Within MACE-MPA-0 (machine-learned potential), intermetallic Ni₃Sn₄ in C2/m, #12 is found to have a unit cell volume of 256.3 Å³ and a number of formula units Z of 2.
intermetallic La₂Zn₃Al in Cm, #8 was studied in PET-OMAD-S (machine-learned potential), where its unit cell volume equals 248.6 Å³ and its number of atoms in the cell equals 12.